With r2SCAN+rVV10, we obtain for AgAlSiTe4 (I-4, #82) a unit cell volume (Z = 2) of 424.8 Å³.
With SevenNet-0 (machine-learned potential), we obtain for BaPbSn2O6 (P4/mmm) a unit-cell volume of 143.8 Å³, a number of formula units Z of 1 and a volume per atom of 14.38 Å³.
Calculations on TmMnB2 (thulium manganese boride) (Pnma, #62) with PBE yield a volume of the unit cell (16 atoms) of 198.4 Å³.
Calculations on intermetallic CaCoGa5 (P4/mmm, #123) with r2SCAN yield a volume of the conventional unit cell (7 atoms) of 119.6 Å³.